First-principles data

1. Sc-Hf-Cu compound ScHf2Cu9 [No. 12], Au atom occupying a Cu lattice site (AuCu) (site 3 of 3), sublattice concentration 1/27: r²SCAN+SOC near-Fermi-level density of states (DOS, window half-width ≈ 0.4 eV) 0.749 states/eV per atom
2. Y3IrPd2In3 [P-62m]: r²SCAN ρλ product along the least favorable axis 18.5 ×10⁻¹⁶ Ω m²
3. CaPbO3 [Pnma]: r²SCAN ρ_calc 7.17 g/cm3, signed distance to the hull of all other phases (positive above) 17 meV atom⁻¹, E_coh 4.63 eV atom⁻¹
4. sodium copper fluoride NaCuF3 [No. 62]: HSE06 computed Eg 4.16 eV
5. α-Na2UO4, gap: G0W0, wavelength: 193, period: 100, width: 30, height: 150: r²SCAN with the gap of G0W0@r²SCAN, with independent particles film k at 193 nm 0.32
6. Y-Ni-Pt-In compound Y2NiPt3In2 [No. 156]: r²SCAN Y 4d orbital occupancy per atom 2.0, occupied Y 4d band center relative to the Fermi level -2.74 eV, Ni 3d orbital occupancy per atom 8.9, occupied Ni 3d band center relative to the Fermi level -1.34 eV, Pt 5d orbital occupancy per atom 9.0, occupied Pt 5d band center relative to the Fermi level -3.32 eV
7. Ti4CN3 [Cmmm], F substituting for N (site 1 of 2), 8.33% F: mBEEF near-Fermi-level density of states (DOS, window half-width ≈ 0.4 eV) 0.369 states/eV per atom
8. Cr-Au compound CrAu4 [No. 87]: r²SCAN magnetic moment per atom 0.00 Bohr magnetons per atom
9. ScNiPt2 [P4/mmm]: r²SCAN Sc 3d PDOS at EF (states/eV/Sc atom) 0.16, Ni 3d PDOS at EF (states/eV/Ni atom) 0.95, Pt 5d PDOS at EF (states/eV/Pt atom) 0.33
10. Zr-Tl compound Zr5Tl [No. 189]: r²SCAN V/N 23.1 Å3/atom
11. rhodium tin antimonide Rh4SnSb [No. 31]: r²SCAN magnetic moment per atom 0.00 Bohr magnetons per atom
12. V3Pd/H-terminated diamond(111) contact: r²SCAN with HSE06 band edges (remark: this method failed its lab check) Schottky barrier height for electrons 4.26 eV, Schottky barrier height for holes 1.03 eV
13. strontium iridium nickel phosphide SrIrNiP2 [No. 119]: MACE-MPA-0 (machine-learned potential) formation energy from the elements -0.78 eV atom⁻¹
14. Hf4AsSnN2 [No. 187]: PET-OMat-S (machine-learned potential) lowest ω_opt(Γ) (< 0 if imaginary) 66.57 cm⁻¹
15. TiMoSiC3 [No. 156]: HSE06 near-Fermi-level density of states (DOS, window half-width ≈ 0.4 eV) 0.109 states/eV per atom
16. anhydrite (CaSO4) [Cmcm]: r²SCAN+rVV10 ρ_calc 3.02 g/cm3, signed distance to the hull of all other phases (positive above) -272 meV atom⁻¹, E_coh 5.23 eV atom⁻¹; vs lab value: density 2.96 g/cm³ (CaSO4 II (anhydrite)), cohesive energy 2887.8 kJ/mol (298.15 K, enthalpy of atomisation at 298 K)
17. zinc vanadium oxide Zn4V2O9 [No. 4], vanadium self-interstitial: HSE06 (remark: further charges may be stable) ε(4+/3+) − Ev 1.40 eV, Ec − ε(4+/3+) 2.59 eV, ε(3+/+) − Ev 2.12 eV, Ec − ε(3+/+) 1.87 eV
18. Ca2Zn7In [P-4m2]: r²SCAN single-crystal elastic constant C11 90.7 GPa, single-crystal elastic constant C12 31.4 GPa, single-crystal elastic constant C13 55.5 GPa, single-crystal elastic constant C33 81.2 GPa, single-crystal elastic constant C44 27.7 GPa, single-crystal elastic constant C66 26.3 GPa
19. lanthanum rhodium hydride LaRhH6 [No. 166]: HSE06 computed smallest valence-to-conduction band gap at the same k-point 3.240 eV, direction-averaged hole mass mh (harmonic mean) 0.365 m₀, G_VRH 46.56 GPa, isotropic Young's modulus in the Voigt–Reuss–Hill (VRH) scheme 114.2 GPa, elastic stiffness constant C11 149.3 GPa, elastic stiffness constant C12 38.49 GPa
20. Na(110)/TaN(10−10) (tungsten carbide type) interface: r²SCAN+rVV10 interfacial work of separation 1.34 J/m2, adhesion work (no more than twice the surface energy of the metal) 0.526 J/m2, equilibrium wetting angle θeq 0 deg, equilibrium interfacial distance d0 2.26 Å
21. CsZr6CI14 [No. 64]: r²SCAN+rVV10 shifted to the HSE06 gap direct absorption coefficient at 589 nm 17 per μm
22. RbSbF6 [No. 225]: DD-PBE0 computed Eg 13.34 eV
23. Hg3In4Cl4 [Amm2]: r²SCAN+rVV10 hole effective mass along the b axis 0.27 m₀, effective hole mass along the crystallographic c axis 2.0 m₀, mh* (∥ a) 3.0 m₀
24. copper indium germanide Cu3In2Ge [No. 191]: MACE-MPA-0 (machine-learned potential) bulk modulus B 77 GPa